At the r²SCAN level, Ir2In5 (space group C2/c) shows a cell volume V of 578.4 Å³ and a number of atoms in the cell of 28.

According to r²SCAN, La12Ni5Bi (space group Immm) has a volume of the conventional unit cell of 1060 Å³ and a number of formula units Z of 2.

At the MACE-MPA-0+D3(BJ) (machine-learned potential) level, wurtzite GaAs shows a unit cell volume (Z = 2) of 91.77 Å³.

At the HSE06+D3 level, chalcopyrite AgAlS2 shows a conventional cell volume (16 atoms) of 328.2 Å³.

According to SevenNet-l3i5 (machine-learned potential), Pb2SnTi3O9 (space group P4/mmm) has a cell volume of 187.2 Å³ and a number of formula units Z of 1.

At the r2SCAN+rVV10 level, TeO3 (space group R32) shows a unit cell volume (hexagonal axes) of 1060 Å³ and a number of formula units Z of 24.

At the r2SCANh level, LiAlAs2 (space group P-421m) shows a unit cell volume (Z = 2) of 181.7 Å³ and a volume per atom of 22.71 Å³.

According to MACE-MPA-0 (machine-learned potential), La2MnNiO6 (space group Fm-3m) has a volume of the conventional unit cell of 476.8 Å³ and a number of atoms in the cell of 40.

At the r²SCAN level, BeTeO4 (space group I-4) shows a unit cell volume (12 atoms) of 177.8 Å³.

At the r2SCAN+rVV10 level, Cs2SnF4 (space group I4mm) shows a cell volume of 337.5 Å³ and a number of formula units Z of 2.

At the r2SCAN+rVV10 level, Cs4ZnAs2 (space group R-3m) shows a unit cell volume (hexagonal axes, Z = 3) of 930.9 Å³.

According to optB88-vdW, β-SrCN2 has a unit cell volume (hexagonal axes, Z = 3) of 205.2 Å³ and a volume per atom of 17.10 Å³.

According to rVV10, PtAg5 (space group P-6m2) has a unit cell volume of 106.1 Å³ and a number of atoms in the cell of 6.

According to PET-OMat-S (machine-learned potential), In3AlP4 (space group I-42m) has a volume of the conventional unit cell of 397.5 Å³, a number of formula units Z of 2 and a volume per atom of 24.84 Å³.

According to PET-OMat-S (machine-learned potential), Y2Sc2InN5 (space group R3m) has a volume of the unit cell (hexagonal axes) of 392.4 Å³ and a number of atoms in the cell of 30.

At the PET-OMAD-S (machine-learned potential) level, HfSiC2 (space group R3m) shows a cell volume (hexagonal axes) of 156.4 Å³ and a number of formula units Z of 3.

According to PBEsol, ordered Ba0.5Sr0.5TiO3 (space group Cm) has a cell volume V of 245.6 Å³ and a number of atoms in the cell of 20.

At the HSEsol level, Ba2YInTe5 (space group Cmc21) shows a unit-cell volume (36 atoms) of 1272 Å³.

At the r2SCAN+D3(BJ)-ATM level, SbI3Cl8 (space group P-1) shows a unit-cell volume (12 atoms) of 384.1 Å³ and a volume per atom of 32.01 Å³.

According to PBEsol, WPtSi (space group Pnma) has a unit-cell volume of 171.6 Å³ and a number of formula units Z of 4.

According to vdW-DF-cx, BAl3P3Sb (space group Amm2) has a cell volume of 321.3 Å³, a number of atoms in the cell of 16 and a volume per atom of 20.08 Å³.

At the r²SCAN level, inverse Heusler Fe2CoSi shows a unit-cell volume (16 atoms) of 172.0 Å³.

According to MACE-MPA-0+D3(BJ) (machine-learned potential), B6As5N (space group P31m) has a cell volume of 149.8 Å³ and a number of atoms in the cell of 12.

According to r²SCAN, AgAu2Al3O6 (space group Cmcm) has a unit cell volume (Z = 4) of 532.3 Å³ and a volume per atom of 11.09 Å³.

According to PBEsol, ThAu (space group Cmcm) has a conventional cell volume (Z = 4) of 200.9 Å³ and a volume per atom of 25.12 Å³.

At the r²SCAN level, Tc2Al (space group I4/mmm) shows a volume of the conventional unit cell of 83.46 Å³ and a number of atoms in the cell of 6.

According to PET-MAD-S 1.6 (machine-learned potential), La4Pd4Zn3Sn (space group Pm) has a conventional cell volume of 267.7 Å³, a number of atoms in the cell of 12 and a volume per atom of 22.31 Å³.

At the PBE level, Tm2Zr3Pd10Sn5 (space group R-3m) shows a volume of the conventional unit cell (hexagonal axes, Z = 3) of 1120 Å³.

According to r2SCAN+U, Fe11O12 (space group P-1) has a unit cell volume of 237.6 Å³ and a number of formula units Z of 1.

At the MS-PBEl level, Lu6NbO12 (space group R-3) shows a unit-cell volume (hexagonal axes) of 741.6 Å³ and a number of atoms in the cell of 57.

According to PBEsol, InLiO (space group P4/mmm) has a volume of the unit cell (Z = 1) of 39.63 Å³.

According to r²SCAN, Pd5CuBi2 (space group Pmma) has a unit-cell volume of 273.1 Å³ and a number of atoms in the cell of 16.